Simulation summary

C12H12IN3O (P-1, triclinic) was studied in r2SCAN + spin-orbit coupling, where its r2SCAN gap with SOC equals 2.84 eV.
C8H18N3S3V (P21) was studied in r2SCAN + spin-orbit coupling, where its r2SCAN gap with SOC equals 2.08 eV.
Within r2SCAN + spin-orbit coupling, the lithium nickel palladium oxide Li4NiPdO6 (C2, monoclinic) is found to have a r2SCAN gap with SOC of 1.36 eV.
Within r2SCAN + spin-orbit coupling, Na2MoO2F4·H2O (P212121, orthorhombic) is found to have a r2SCAN gap with SOC of 4.03 eV.
LiMg2RuH7 (P63/mmc) was studied in r2SCAN + spin-orbit coupling, where its r2SCAN gap with SOC equals 3.51 eV.